formula & symmetry & method & result \\
\hline
YP3O9 & Cc & r²SCAN+SOC & energy separation of the spin-split valence bands 1 meV; spin splitting of the conduction band 0.00 meV \\
CaMo$_3$O(PO$_4$)$_3$ & P2$_1$/m & r²SCAN+U & shear modulus 39.2 GPa; E-modulus 101 GPa; Poisson's ratio (μ) 0.29; ρ 4.01 g/cm^3; bulk modulus under hydrostatic loading 64.8 GPa; universal anisotropy index A^U 2.9 \\
Ag$_5$Te$_4$ & P$\bar{1}$ & r²SCAN & shortest Ag–Te bond length 2.78 Å \\
Sr$_2$Ni$_2$Au & Immm & r²SCAN & N(E$_F$) with SOC 0.51 per eV per atom \\
Ca3Ir(CN)3 & P63/m & r²SCAN & average Bader charge of Ca 1.54 e; average Bader charge of Ir -0.36 e; average Bader charge of C 0.23 e; average Bader charge of N -1.65 e \\
BaB$_4$O$_6$F$_2$ & P2$_1$/c & r²SCAN & shear modulus 31.3 GPa; E-modulus 77.5 GPa; Poisson's ratio (μ) 0.24; ρ 3.58 g/cm^3; bulk modulus under hydrostatic loading 38.4 GPa; universal anisotropy index A^U 6.5 \\
Ti$_2$Mn$_2$H & P4/mmm & r²SCAN & ρ 5.43 g/cm^3; E$_{coh}$ per atom 3.83 eV atom⁻¹; electronic density of states at the Fermi level N(E$_F$) 0.52 per eV per atom \\
Th3P4-type La$_3$Te$_4$ & - & r²SCAN+rVV10 & ε$_2$ at 0.5 eV excluding the intraband (Drude) term 6.0; ε$_2$ at 0.75 eV excluding the intraband (Drude) term 12; ε$_2$ at 1 eV excluding the intraband (Drude) term 3.4; ε$_2$ at 1.25 eV excluding the intraband (Drude) term 2.7; ε$_2$ at 1.5 eV excluding the intraband (Drude) term 3.0; ε$_2$ at 2 eV excluding the intraband (Drude) term 2.1 \\